Computed values

defect chalcopyrite HgIn2Te4 (I-4, No. 82)
functional: r²SCAN+rVV10
electrons per atom (filled shells, Hg 5d): 10
band centre from the valence band top (filled shells, Hg 5d): -6.81 eV
electrons per atom (filled shells, In 5s): 1.1
band centre from the valence band top (filled shells, In 5s): -5.96 eV
electrons per atom (filled shells, In 5p): 1.8
electrons per atom (filled shells, Te 5s): 1.8

TiBiSb (Ima2, No. 46)
functional: r²SCAN
energy of formation: -0.3 eV per atom

Li3Mn3VS8 (R-3m, No. 166)
functional: r²SCAN
volume: 17 Å³ per atom

CaCeH5 (I41md, No. 109)
functional: r²SCAN
resistivity times mean free path along worst axis: 297 ×10⁻¹⁶ Ω m²
spin polarisation of current: -57 %

SrCa2MoN4 (Pmn21, No. 31)
functional: r²SCANh
calculated band gap: 3.6 eV

ZnAl2Te2Se2 (C2, No. 5)
functional: r²SCAN
band gap's slope at 300 K (by vibrations at a fixed lattice): -0.52 meV/K
band gap's zero point shift (by vibrations at a fixed lattice): -87 meV
band gap's shift at 300 K (by vibrations at a fixed lattice): -199 meV

WMo8 (I4/mmm, No. 139)
functional: PET-OMat-S (machine-learned potential)
remark: without LO-TO splitting
top optical phonon: 255 cm⁻¹

rock-salt ScSb, (110) facet, top layer half a plane of ScSb, then ScSb
functional: r²SCAN+rVV10
outer atoms move out from slab middle (Sc): -0.31 Å
outer atoms move out from slab middle (Sb): 0.09 Å

Li2NiAlO4 (P2/m, No. 10)
functional: r²SCAN+U
mean Bader basin volume (Li): 2.9 Å³
mean Bader basin volume (Ni): 7.4 Å³
mean Bader basin volume (Al): 3.1 Å³
mean Bader basin volume (O): 12.3 Å³

ScO (Pmmn), (010) surface, ending in ScO over O
functional: r²SCAN
work function: 2.7 eV

C3H8S2 (P21/c, No. 14)
functional: r²SCAN+rVV10
nearest neighbours (C–H): 1.09 Å
nearest neighbours (C–S): 1.80 Å

CuNiS2 (Cmc21, No. 36)
functional: r²SCAN
largest spin moment within a sphere: 0.46 μB